Computed values

BiInSe3 [R3m]; strained cells' levels (r2SCAN, without spin-orbit coupling); hole deformation potential Ξ_h 2.8 eV
kesterite Ag2ZnGeS4; strained cells' levels (r2SCAN, without spin-orbit coupling); hole deformation potential Ξ_h 2.6 eV
CaAg2Te2 [P-3m1, #164]; strained cells' levels (r2SCAN, without spin-orbit coupling); hole deformation potential Ξ_h 1.7 eV
Cd3BeS4 [I-42m, #121]; strained cells' levels (r2SCAN, without spin-orbit coupling); hole deformation potential Ξ_h 1.3 eV